{"formula": "LaScGe", "sg": "I4/mmm", "xc": "r2SCAN meta-GGA", "cell volume V (Z = 4) [Å³]": 311.0, "volume per atom [Å³]": 25.91}
{"formula": "WCa2Na3O6", "sg": "C2/m, No. 12", "xc": "r²SCAN+U", "cell volume V [Å³]": 304.6, "number of atoms in the cell": 24}